First-principles data

Q: What does DFT (LDA) give for trigonal SnPb₅Te₆ (space group P3̄1m) (remark: without LO-TO splitting)?
A: The highest zone-center phonon is 112 cm-1.

Task: estimate the optB86b-vdW result for monoclinic Sc₂MoAlGa₂ (space group C2/m) (remark: doubtful: it includes the strain energy of another functional's geometry).
Answer: energy of mixing from Sc2MoAl3 and Sc2MoGa3 in the R-3m structure -6.998 meV/atom